First-principles data

| compound | symmetry | functional | cell volume (Z = 4) [Å³] | volume per atom [Å³] |
|---|---|---|---|---|
| NbPtSn | F-43m | r2SCAN | 247.1 | 20.59 |